Calculated properties

DFT-r2SCAN run on CaPtAl [Pnma], (101) surface finished: specific surface energy = 0.8 J/m^2
r2SCAN+U run on Ni9O10 [P-1], (2-21) surface, ending in O over Ni9O8 finished: specific surface energy = 1.1 J/m^2
DFT-r2SCAN run on Bi2 Ca1 Mn2(001) [P2_1/m, monoclinic], outermost layer Bi, subsurface Mn finished: specific surface energy = 0.5 J/m^2
BEEF-vdW run on Mo3 Ta1 Ti1(110) [Fmm2, orthorhombic], 10.4 Å thick film (remark: doubtful: it includes the strain energy of another functional's geometry) finished: specific surface energy = 2.8 J/m^2
DFT-r2SCAN run on Pd5 Sc6 Tc1(021) [Cmmm, orthorhombic] finished: specific surface energy = 1.6 J/m^2
DFT-r2SCAN run on stannite Cu2BeSnS4(112) (remark: may be polar) finished: specific surface energy = 0.5 J/m^2
DFT-r2SCAN run on Al2 S1 Se1(11-20) [R3m, rhombohedral] finished: specific surface energy = 0.8 J/m^2
DFT-r2SCAN run on rhodium sesquisulfide (Rh2S3) [R-3c, rhombohedral], (11-20) surface plane finished: specific surface energy = 1.1 J/m^2
DFT-r2SCAN run on half-Heusler MgCuSb(100) [F-43m, cubic] finished: specific surface energy = 0.9 J/m^2
DFT (LDA) run on Al2 Cu1 Se4(101) [I-42m, tetragonal], 19.1 Å thick film (remark: doubtful: it includes the strain energy of another functional's geometry) finished: specific surface energy = 0.8 J/m^2
DFT-r2SCAN run on Ca5Si2O8(O2) [P21/c], (100) surface (remark: may be polar) finished: specific surface energy = 1.2 J/m^2
DFT (LDA) run on Ba2 Mo1 O4(001) [I4/mmm, tetragonal], 13.5 Å thick film (remark: doubtful: it includes the strain energy of another functional's geometry) finished: specific surface energy = 0.6 J/m^2